r²SCAN with HSE06 band edges predicts that interstitial H in NaW2O5(AsO4) [P212121] (in the growth that favours it most) (remark: further charges may be stable) has a defect formation energy at mid-gap of -0.71 eV.
r²SCAN with HSE06 band edges predicts that Hg on Ag's site in Ag2HgSiS4 [I-42m] (in the growth that favours it most) has a defect formation energy at mid-gap of 0.14 eV.
r²SCAN+rVV10 with HSE06 band edges predicts that the point defect Br_I in TaTe4I [#2] (atomic chemical potentials pinned by the products of host decomposition) has a defect formation energy at mid-gap of 0.29 eV.
r²SCAN with HSE06 band edges predicts that the point defect H_i in O-form P2O5 (at the chemical potential limit most favorable to the defect) has a defect formation energy at mid-gap of 1.06 eV.
r²SCAN with HSE06 band edges predicts that the point defect Sn_In in double perovskite Sr2InNbO6 [#14] (at the chemical potential limit most favorable to the defect) has a defect formation energy at mid-gap of -0.82 eV.
r²SCAN with HSE06 band edges gives the point defect Cu_i in cerussite (PbCO3) [#62] (at the chemical potential limit most favorable to the defect) a defect formation energy at mid-gap of 1.25 eV.
r²SCAN+rVV10 with HSE06 band edges gives the point defect N_Se in SrIn2Se4 [#70] (Wyck. 32h, x/a = 0.01, y/b = 0.0, z/c = 0.16, allowed chemical potentials that minimize the defect's E_f) a defect formation energy at mid-gap of 2.85 eV.
r²SCAN with HSE06 band edges predicts that the point defect In_Hf in CuInHfS4 [#74] (at the chemical potential limit most favorable to the defect) has a defect formation energy at mid-gap of 0.23 eV.
r²SCAN with HSE06 band edges predicts that the point defect Mo_Dy in DyMoO4Cl [#12] (at the chemical potential limit most favorable to the defect) has a defect formation energy at mid-gap of 1.44 eV.
r²SCAN+rVV10 with HSE06 band edges gives Se on Zn's site in MgZnSe2 [Pna21] (in the growth that favours it most) a defect formation energy at mid-gap of 1.75 eV.
r²SCAN with HSE06 band edges gives the point defect Ho_Y in YInO3 [#185] (2a site (0, 0, 0), most favorable growth conditions for the defect) (remark: further charges may be stable) a defect formation energy at mid-gap of 0.12 eV.
r²SCAN with HSE06 band edges predicts that the point defect N_P in B6P [#166] (at the chemical potential limit most favorable to the defect) has a defect formation energy at mid-gap of 1.93 eV.